DFT results

[DFT (r2SCAN)] Mg30YNaO32 (space group P4/mmm): net magnetic moment = 0.00 μB/formula unit
[DFT (PBEsol)] MnFe2PdCo2 (space group P2/m) (remark: another spin order may be lower): net moment per formula unit = 13.03 μB